First-principles data

| crystal | space group | method | result |
|---|---|---|---|
| CuFeNiPt | No. 119 | DFT (r2SCAN) | unit-cell volume (Z = 2) 99.60 Å³ |
| Cu₁₁YZn | No. 12 | DFT (r2SCAN) | unit-cell volume (Z = 2) 339.6 Å³ |
| NaNbO3 | R3c | DFT-PBEsol | unit-cell volume (hexagonal axes) 358.0 Å³; number of atoms in the cell 30 |
| LaIr2BeSi | I4mm | DFT (r2SCAN) | unit-cell volume 171.6 Å³; number of atoms in the cell 10 |
| BaSrCaMoO6 | F-43m | DFT (r2SCAN) | unit-cell volume 576.0 Å³; number of formula units Z 4 |
| AgFePO4 | P21/c | PBE+U | unit-cell volume (28 atoms) 423.9 Å³; volume per atom 15.14 Å³ |
| CuPt | No. 166 | DFT-PBEsol | unit-cell volume (hexagonal axes, 12 atoms) 161.0 Å³ |
| Fe₈IrMo₃ | No. 156 | DFT (r2SCAN) | unit-cell volume 153.8 Å³; number of formula units Z 1 |
| Ag₃Cu₃In₂ | No. 6 | DFT (LDA) | unit-cell volume (Z = 1) 121.6 Å³ |
| LaAuGa6 | P4/mmm | DFT (r2SCAN) | unit-cell volume (Z = 1) 157.4 Å³ |
| Al₆IrRhW₄ | No. 164 | DFT-PBEsol | unit-cell volume (Z = 1) 171.0 Å³; volume per atom 14.25 Å³ |
| Ca₂Si | No. 225 | r2SCAN+D3(BJ) | unit-cell volume (12 atoms) 361.5 Å³ |